DFT results

At the r2SCAN+U level, Mn2AsO6 [P321] (remark: has imaginary modes; may be too low, without LO-TO splitting) shows a highest phonon frequency of 727 cm-1.
According to DFT-r2SCAN, SrLa2S2F4 [I4/mmm] has a highest phonon frequency of 394 cm-1, a highest longitudinal phonon frequency at gamma of 393 cm-1, a mean phonon frequency of 203 cm-1, a Debye temperature of the mean phonon frequency of 390 K, a widest phonon gap of 0 cm-1 and a zero point energy of 37.8 meV/atom.